Calculated properties

RhLiRbCsBr6 (P3m1), +3% biaxial strain in the (11-20) plane by r²SCAN -> out-of-plane strain ε_⊥ for the (11-20) orientation -0.958 %
Ti3Si5C8 (P3m1), -1% biaxial strain in the (11-20) plane by HSE -> out-of-plane strain ε_⊥ for the (11-20) orientation 0.590 %
GaAu2Mg (P63/mmc), +1% biaxial strain in the (11-20) plane by r²SCAN -> out-of-plane strain ε_⊥ for the (11-20) orientation -0.986 %
2H-GaP, +1.5% biaxial strain in the (11-20) plane by r²SCAN -> out-of-plane strain ε_⊥ for the (11-20) orientation -0.709 %